Computed values

r2SCAN run on TeSe₃O₉ (Cc) finished: G-modulus = 19.3 GPa, Young's modulus of elasticity = 44.7 GPa, lateral contraction ratio ν = 0.16, density = 4.37 g/cc, bulk modulus under hydrostatic loading = 19.9 GPa, universal elastic anisotropy (A_U) = 1.6
r2SCAN run on KPdF₃ (potassium palladium fluoride) (Pm3̄m) finished: net magnetic moment μ = 0.00 Bohr magnetons per atom
r2SCAN+rVV10 run on monolayer tungsten diselenide contacted by AuIn₂(111) finished: W_ad (unrelaxed) = 0.394 J/m², interface distance d = 3.00 Å, WF of the contact = 4.21 eV, vacuum level change (sheet-covered minus bare surface) = 0.0557 eV
r2SCAN with HSE06 band edges run on SrY₂O₄ (strontium yttrium oxide) (Fd3̄m), substitutional N impurity at the O site, under the most favorable growth conditions for the defect finished: midgap formation energy = 1.83 eV
r2SCAN run on Y₃PtGa₃ intermetallic (C2/m) finished: width of the energy range where the principal components of Re ε differ in sign = 0.00 eV, interband ε_2 averaged over 800–2500 nm = 34
r2SCAN+rVV10 run on LaGaTe₂ (lanthanum gallium telluride) (R3̄m) finished: NN La–Te separation = 3.23 Å, NN Ga–Te separation = 3.25 Å
HSE06 run on AgAuF5 (P-1), (010) surface, ending in half a plane of Au over F, from the bulk band edges finished: surface ionisation energy = 9.58 eV
r2SCAN+U+rVV10 and HSE06 run on NiC₄O₄·4H₂O (C2/c) finished: wavenumber of the most intense infrared band = 3474 cm-1, IR intensity of the most intense mode = 3360 km/mol, total IR intensity = 20752 km/mol, maximum polar LO phonon wavenumber = 3687 cm-1
HSE06 run on K2AuH3 (C2/c) finished: calculated bandgap = 1.81 eV
r2SCAN run on Y₆C₃OS₂ (C2/m) finished: Pugh's ratio B/G = 1.43, speed of longitudinal sound waves = 6.66 km/s, transverse sound velocity = 4.00 km/s, mean sound velocity v_m = 4.43 km/s, T_Debye = 504 K, amorphous limit of the lattice thermal conductivity = 1.2 W/m·K
r2SCAN run on Sr₂MgPd₂Al intermetallic (Ibam) finished: V_zz at the Al nucleus = -0.32 ×10²¹ V/m², η of the EFG at Al = 0.32, Al quadrupolar coupling magnitude = 1.14 MHz, highest Al NQR frequency = 0.335 MHz
r2SCAN run on Sc₆Cu₅Ga intermetallic (Cmmm) finished: NN Sc–Cu separation = 2.78 Å, NN Sc–Ga separation = 2.85 Å
r2SCAN+rVV10 run on La₆GeAs₃S₂ (C2/m) finished: V_zz at the S nucleus = 0.61 ×10²¹ V/m², η of the EFG at S = 0.66, S quadrupolar coupling magnitude = 1.02 MHz, highest S NQR frequency = 0.546 MHz
r2SCAN+rVV10 run on C₁₂H₁₂FN₅O₃ (P1̄) finished: ΔE_hull = 193 meV atom⁻¹, energy of cohesion = 5.00 eV per atom, density = 1.63 g/cc
r2SCAN+U run on UCmO₄ (R3̄m) finished: volume = 13.5 A^3/atom
r2SCAN+rVV10 run on Y₃Bi₂Sb (yttrium bismuth antimonide) (P3̄m1) finished: normalized first moment of the occupied Sb 5s projected density of states about E_F = -9.30 eV, Sb 5p orbital occupancy per atom = 3.9, normalized first moment of the occupied Sb 5p projected density of states about E_F = -2.45 eV